DFT results

Calculations on BaRuIrP₂ (space group I4̄m2) with r²SCAN yield a ΔE_hull of 0.0 meV atom⁻¹, a cohesion energy of 5.52 eV atom⁻¹, a density of states at the Fermi level of 0.33 per eV per atom, a γ_band of 3.85 mJ/(mol K²), a density of 8.16 g/cm^3 and a formation enthalpy with spin-orbit coupling of -1.063 eV atom⁻¹.
With r²SCAN+rVV10, we obtain for SrZrTe₄ (space group Cmcm) a ΔE_hull of 116 meV atom⁻¹, a cohesion energy of 4.11 eV atom⁻¹, a density of states at the Fermi level of 0.40 per eV per atom, a γ_band of 5.70 mJ/(mol K²), a density of 5.79 g/cm^3 and a formation enthalpy with spin-orbit coupling of -1.114 eV atom⁻¹.